Computed values

AuInSeTe (space group P4mm) was studied in SevenNet-0 (machine-learned potential), where its cell volume V (Z = 2) equals 208.4 Å³.